First-principles data

r2SCAN with spin–orbit coupling predicts that holes in Cu2MgSiSe3S [Cm] has a S (300 K, doping 1e+18 cm⁻³) of 567 μV K⁻¹, a S (300 K, doping 1e+19 cm⁻³) of 372 μV K⁻¹, a S (300 K, doping 1e+20 cm⁻³) of 195 μV K⁻¹ and a S (300 K, doping 1e+21 cm⁻³) of 92 μV K⁻¹.
r2SCAN gives In2Ga2P3Bi [Cmm2] a formation enthalpy of -0.24 eV per atom.
LDA predicts that layered perovskite Sr2RuO4 [I4/mmm] has an electronic DOS in a window of about ±0.4 eV centered on the Fermi energy of 0.475 states/eV per atom.
r2SCAN gives ordered PdGe0.5Si0.5 [Pmc21] an imaginary part of the interband dielectric function at 3 eV of 14 and an imaginary part of the interband dielectric function at 5 eV of 9.3.
r2SCAN gives LaSc2Ir9 [R-3m] a DOS(EF) (with SOC) of 0.97 per eV per atom and a cohesive energy with SOC of 6.38 eV per atom.
r2SCAN gives TaNb2Rh [Ama2] an elastic tensor component C44 of 158 GPa, an elastic tensor component C55 of 77.1 GPa and an elastic tensor component C66 of 77.2 GPa.
vdW-DF2 gives T′-phase La2CuO4 a calculated VBM–CBM gap of 0.00 eV.
r2SCAN+rVV10 predicts that C13H14AgClN2O4S2 [P-1] has a number of electrons in occupied 4d states per Ag atom of 9.8, a VBM-referenced center of mass of the occupied Ag 4d partial DOS of -2.31 eV, a number of electrons in occupied 2p states per C atom of 2.8, a VBM-referenced center of mass of the occupied C 2p partial DOS of -5.41 eV, a number of electrons in occupied 2p states per O atom of 4.7 and a VBM-referenced center of mass of the occupied O 2p partial DOS of -3.89 eV.
r2SCAN predicts that Li2GeF6 [P321] has a high-frequency edge of the phonon DOS of 683 cm-1, a maximum longitudinal phonon frequency at the Gamma point of 683 cm-1, a mean phonon frequency of 332 cm-1, a ΘD from the first moment of the phonon DOS of 637 K, a width of the largest phonon bandgap of 50 cm-1 and a phonon zero-point energy EZP of 61.7 meV atom⁻¹.
r2SCAN predicts that ordered NaInS1.5Te0.5 [C2] has a lowest optical-branch frequency at the BZ center (negative for an imaginary mode) of 58.43 cm-1, an average high-frequency dielectric constant of 4.652 and a mean long-wavelength refractive index of 2.157.
r2SCAN gives ordered LiBa0.5Ca0.5P [P-3m1] a mean phonon frequency ⟨ω⟩ for Li atoms of 334 cm-1, a mean phonon frequency ⟨ω⟩ for Ba atoms of 80 cm-1, a mean phonon frequency ⟨ω⟩ for Ca atoms of 165 cm-1 and a mean phonon frequency ⟨ω⟩ for P atoms of 201 cm-1.
r2SCAN gives CaAuGa [P-6m2] an ε′(633 nm) of -13 and an ε″(633 nm) of 17.